Task: estimate the r2SCAN result for InGa4AlSb6 (Pmm2).
Answer: unit-cell volume 359.9 Å³ and number of atoms in the cell 12